Simulation summary

compound	space group	theory	ρ_calc [g cm⁻³]	E_hull (compound itself excluded from the hull) [meV per atom]	crystal binding energy relative to isolated atoms [eV per atom]	D(EF) [per eV per atom]
Zr2Co21B6	Fm-3m	r²SCAN	8.42	55	5.30	0.97